Q: What does r²SCAN+U give for MnPo2O6 (space group P2_1/c)?
A: The site-resolved magnetic moment (Mn) is 2.59 Bohr magnetons.

Task: estimate the PET-OMat-S (machine-learned potential) result for TiAgAl2 (space group P4mm).
Answer: mean atomic volume 16.6 Å³ per atom

Q: What does r²SCAN+rVV10 give for a film of cubic GaP(110) on orthorhombic GdAlO3(001)?
A: The interface separation energy is 1.63 J m⁻², the minimum distance across the interface d_min is 1.97 Å and the interface dipole potential step ΔV is 1.25 eV.

Task: estimate the PBEsol+SOC result for MnTe (manganese monotelluride) (space group F-43m) (+0.75% biaxial strain in the (111) plane).
Answer: D(E) averaged from about 0.2 eV below to about 0.2 eV above EF 0.608 states/eV per atom, maximum local spin moment 4.264 Bohr magnetons and maximum absolute site-resolved orbital moment m_orb 0.030 Bohr magnetons
As measured, unstrained MnTe (NiAs type, P63/mmc) has an ordered moment of 5 μB (for Mn).

Q: What does HSE06 + spin-orbit coupling give for CB electrons in Tl2CdSnTe4 (space group I-42m)?
A: The thermoelectric power (TEP) at 300 K with doping of 1e+18 per cubic centimetre is -456 uV/K, the thermoelectric power (TEP) at 300 K with doping of 1e+19 per cubic centimetre is -265 uV/K, the thermoelectric power (TEP) at 300 K with doping of 1e+20 per cubic centimetre is -112 uV/K and the thermoelectric power (TEP) at 300 K with doping of 1e+21 per cubic centimetre is -32 uV/K.

Q: What does HSE06 + spin-orbit coupling give for AgGe2As3 (space group Cc)?
A: The thermoelectric power of the undoped crystal at 300 K is 33 uV/K, the thermoelectric power of the undoped crystal at 600 K is 20 uV/K and the thermoelectric power of the undoped crystal at 900 K is -4 uV/K.

Q: What does r²SCAN+U give for the V_Fe^{0} defect in cubic perovskite BaFeO3 (Fe-rich)?
A: The formation enthalpy is 5.47 eV.

Q: What does r²SCAN give for Ba6Ni25S27 (space group Pm-3m)?
A: The incompressibility is 67 GPa.